Simulation summary

With r²SCAN+rVV10 shifted to the HSE06 gap, we obtain for monoclinic C10H4N4S4 (P21/c) a calculated absorption edge offset above Eg of 0.00 eV, a direct optical absorption onset E_onset at 10 μm⁻¹ of 2.33 eV, a direct absorption coefficient at 589 nm of 0.00 per μm and a theoretical maximum power conversion efficiency of a 0.5 μm thick solar cell from direct absorption of 17.7 %.